Formula  Symmetry  Functional  Result  expt.
Ga2S3  R3m  HSE06  calculated E$_g$^dir 2.97 eV  Ga2S3 (Cc): band gap 3.4 eV
Mn$_2$GeTe$_3$  P6$_3$/mmc  HSE06  calculated E$_g$^dir 1.49 eV  -
BaMg(CO3)2  R-3c  PBE0  calculated E$_g$^dir 7.14 eV; theoretical density 3.79 g/cm^3; decomposition energy (negative if stable) 1 meV/atom  BaMg(CO3)2 (norsethite, R32): density 3.837 g/cm³
Sn$_2$AcKO$_6$  P4/mmm  HSE06  calculated E$_g$^dir 3.50 eV  -
BaTaO3F  Cmc21  HSE06  calculated E$_g$^dir 5.93 eV  -
MgCdO2  R-3m  HSE06  calculated E$_g$^dir 3.42 eV  -
Mn5O8  C2/m  r2SCAN  calculated E$_g$^dir 0.95 eV  -
Mo$_2$TlF$_7$  Fm$\bar{3}$m  HSE06  calculated E$_g$^dir 2.96 eV; theoretical density 6.26 g/cm^3  -
BeLuKS$_3$  Cmcm  r2SCAN+rVV10  calculated E$_g$^dir 3.01 eV  -
PbLiF$_3$  P4mm  HSE06  calculated E$_g$^dir 5.45 eV  -
2H-LiNbS2  P63/mmc  HSE06  calculated E$_g$^dir 1.99 eV  -
O1-CoO2  P-3m1  r2SCAN  calculated E$_g$^dir 0.34 eV  -